At the r2SCAN level, CoIr3 in Pm-3m, no. 221 shows a cell volume of 54.16 Å³, a number of atoms in the cell of 4 and a volume per atom of 13.54 Å³.
At the r2SCAN+rVV10 level, Rb3Sb7 in R3c, no. 161 shows a cell volume (hexagonal axes, Z = 6) of 2526 Å³.
At the r2SCAN level, TaMnFeGa in F-43m, no. 216 shows a cell volume (16 atoms) of 227.0 Å³.
According to r2SCAN+rVV10, Cd5Te4Se in Imm2, no. 44 has a cell volume of 665.4 Å³ and a number of atoms in the cell of 20.
At the r2SCAN+rVV10 level, FrRb2Sb in Fm-3m, no. 225 shows a cell volume (Z = 4) of 701.1 Å³.
At the MS-B86bl level, Cd2WMoN4 in P-6m2 shows a cell volume of 92.68 Å³, a number of formula units Z of 1 and a volume per atom of 11.59 Å³.
At the r2SCAN level, Ga6N2P3As in P3m1 shows a cell volume of 211.0 Å³, a number of atoms in the cell of 12 and a volume per atom of 17.58 Å³.
According to PBEsol, Ca2FeH6 in Fm-3m has a cell volume of 331.9 Å³ and a number of formula units Z of 4.
At the r2SCAN+D3(BJ)-ATM level, CdHgSeTe in Pmm2, no. 25 shows a cell volume of 127.1 Å³, a number of formula units Z of 1 and a volume per atom of 31.77 Å³.
According to r2SCAN, MgHg7O8 in Cm, no. 8 has a cell volume of 523.0 Å³, a number of formula units Z of 2 and a volume per atom of 16.35 Å³.
At the Tersoff (force field) level, 2H-GaAs shows a cell volume of 90.30 Å³ and a number of formula units Z of 2.
According to HSE06+D3(BJ), BiSb3S4TeSe in Cm has a cell volume of 506.0 Å³ and a number of formula units Z of 2.
According to r2SCAN, YPd4AgHg in Cmmm, no. 65 has a cell volume of 484.4 Å³ and a number of atoms in the cell of 28.
According to r2SCAN, cubic SrTiO3 in Pm-3m has a cell volume of 59.97 Å³ and a number of formula units Z of 1.
According to BEEF-vdW, AgCuTlInSe4 in I-4 has a cell volume (Z = 2) of 458.3 Å³ and a volume per atom of 28.65 Å³.
At the HSE06 level, Hg4As3P5 in P1, no. 1 shows a cell volume of 296.3 Å³, a number of atoms in the cell of 12 and a volume per atom of 24.69 Å³.
At the MACE-MPA-0 (machine-learned potential) level, alpha-quartz GeO2 in P3221 shows a cell volume (9 atoms) of 129.3 Å³.
According to r2SCAN, Ti6Ga2O in P-3m1, no. 164 has a cell volume (9 atoms) of 131.9 Å³.
According to r2SCAN, PbY2O2 in I4/mmm, no. 139 has a cell volume (Z = 2) of 206.4 Å³.
According to RPBE, CuAl2O4 spinel has a cell volume of 558.9 Å³ and a number of formula units Z of 8.
According to r2SCAN+rVV10, Tl(IO3)(SeO4) in P1, no. 1 has a cell volume of 142.1 Å³ and a number of formula units Z of 1.
According to PBE, La3US4 in Cmmm, no. 65 has a cell volume of 388.6 Å³ and a number of atoms in the cell of 16.
At the r2SCAN+U level, Cu2Zn3(SO4)2(OH)6·4H2O in P-1 shows a cell volume of 357.2 Å³ and a number of atoms in the cell of 39.
According to PET-OMat-S (machine-learned potential), Fe2Co5Ni3 in P3m1, no. 156 has a cell volume of 109.6 Å³ and a number of atoms in the cell of 10.
At the r2SCAN+D3(BJ) level, Sc2V2O7 in C2/m, no. 12 shows a cell volume (22 atoms) of 277.1 Å³.
At the r2SCAN+rVV10 level, TlV2Cl5 in P21/m, no. 11 shows a cell volume (Z = 2) of 369.6 Å³ and a volume per atom of 23.10 Å³.
According to PBE, SnS2 in Fdd2, no. 43 has a cell volume (24 atoms) of 734.6 Å³.
At the r2SCAN+rVV10 level, TlSc2I6 in C2/m, no. 12 shows a cell volume (18 atoms) of 722.5 Å³ and a volume per atom of 40.14 Å³.
According to PBEsol, TaGe2 in P6222, no. 180 has a cell volume of 142.3 Å³, a number of formula units Z of 3 and a volume per atom of 15.81 Å³.
According to PET-OMat-S (machine-learned potential), Ru4Co3NiAl8 in I4/mmm, no. 139 has a cell volume of 406.6 Å³ and a number of atoms in the cell of 32.
At the PBEsol level, Rb2TaSI5 in I4mm shows a cell volume (18 atoms) of 689.6 Å³ and a volume per atom of 38.31 Å³.
According to PBEsol, InOF in P21/c, no. 14 has a cell volume of 151.9 Å³ and a number of formula units Z of 4.